DFT results

Q: What does MACE-MPA-0+D3(BJ) (machine-learned potential) give for trigonal AlGa2P3 [No. 156]?
A: The cell volume (Z = 2) is 242.5 Å³ and the volume per atom is 20.21 Å³.

Q: What does PBE give for hexagonal trilithium antimonide [No. 194]?
A: The cell volume is 157.9 Å³ and the number of formula units Z is 2.

Task: estimate the PET-OMat-S (machine-learned potential) result for AlGaZnO4 [R3m].
Answer: cell volume (hexagonal axes, Z = 3) 224.6 Å³ and volume per atom 10.69 Å³

Task: estimate the r2SCAN+rVV10 result for Na2CrF4 [P21/c].
Answer: cell volume (Z = 2) 173.5 Å³